DFT results

At the r2SCAN level, K3O4F (I4/mmm) shows a cell volume of 275.5 Å³ and a number of atoms in the cell of 16.

According to PBEsol, fully lithiated graphite (LiC6) has a unit cell volume of 58.86 Å³ and a number of atoms in the cell of 7.

At the MACE-MPA-0 (machine-learned potential) level, rock-salt CaSe (Fm-3m) shows a volume of the unit cell of 213.2 Å³, a number of formula units Z of 4 and a volume per atom of 26.65 Å³.

At the SevenNet-0 (machine-learned potential) level, Cu2BrI (P3m1) shows a volume of the conventional unit cell of 102.2 Å³ and a number of formula units Z of 1.

At the PBEsol level, In4GaSbAs4 (I-4m2) shows a cell volume (20 atoms) of 565.8 Å³.

According to PBEsol, rock-salt GeSe has a unit cell volume of 172.6 Å³ and a number of formula units Z of 4.

At the MACE-MPA-0+D3(BJ) (machine-learned potential) level, α-TeI (P-1) shows a unit-cell volume (Z = 8) of 606.1 Å³ and a volume per atom of 37.88 Å³.

At the r2SCAN level, rock-salt TaN shows a cell volume of 84.96 Å³, a number of formula units Z of 4 and a volume per atom of 10.62 Å³.

According to HSE06, Ca2HgNSb (P4/mmm) has a volume of the conventional unit cell of 108.9 Å³ and a number of atoms in the cell of 5.

According to r2SCAN, cubic TmPt2Al (Fm-3m, No. 225) has a unit cell volume of 277.0 Å³, a number of formula units Z of 4 and a volume per atom of 17.31 Å³.

According to rMS-RPBEl, rhombohedral V6AgSe8 (R-3, No. 148) has a unit cell volume (hexagonal axes) of 871.0 Å³, a number of atoms in the cell of 45 and a volume per atom of 19.36 Å³.

At the SCAN level, fcc Mo shows a cell volume of 63.23 Å³ and a number of atoms in the cell of 4.

At the HSE06 level, tetragonal In3Ga2Al2As7 (I-4m2, No. 119) shows a cell volume V (Z = 2) of 705.7 Å³ and a volume per atom of 25.20 Å³.

At the r2SCAN level, hexagonal BaAgBi (P-6m2, No. 187) shows a unit-cell volume (3 atoms) of 101.7 Å³.

According to MACE-MPA-0+D3(BJ) (machine-learned potential), tetragonal Sr2InSbO6 (P4/mmm, No. 123) has a volume of the unit cell of 139.3 Å³, a number of atoms in the cell of 10 and a volume per atom of 13.93 Å³.

According to r2SCAN+U, hexagonal BaCu(CO3)F2 (P6_3/m, No. 176) has a conventional cell volume of 198.1 Å³ and a number of atoms in the cell of 16.

At the r2SCAN+rVV10 level, monoclinic Zr2S2SeTe (Pm, No. 6) shows a unit cell volume of 154.7 Å³, a number of formula units Z of 1 and a volume per atom of 25.78 Å³.

At the HISS level, tetragonal MgSc2CSn (P4/mmm, No. 123) shows a cell volume V (Z = 1) of 89.63 Å³ and a volume per atom of 17.93 Å³.

At the HSE06 level, tetragonal Rb2ZnGeSe4 (P4/nbm, No. 125) shows a unit-cell volume of 466.1 Å³ and a number of formula units Z of 2.

According to PBEsol, β-Nb2N has a unit cell volume of 118.5 Å³, a number of formula units Z of 3 and a volume per atom of 13.17 Å³.

At the r2SCAN+rVV10 level, GeAs2S5 (P21/c) shows a unit-cell volume of 791.4 Å³, a number of formula units Z of 4 and a volume per atom of 24.73 Å³.

According to r2SCAN+D3(BJ), GaSbSSe2 (P3m1) has a conventional cell volume of 116.9 Å³ and a number of formula units Z of 1.

At the revPBE level, tetragonal PbSrTi2O6 (P4/mmm, No. 123) shows a volume of the conventional unit cell (10 atoms) of 126.1 Å³.

According to r2SCAN+D3(BJ), tetragonal MgCu2Ga (P4/mmm, No. 123) has a volume of the conventional unit cell of 54.66 Å³, a number of atoms in the cell of 4 and a volume per atom of 13.67 Å³.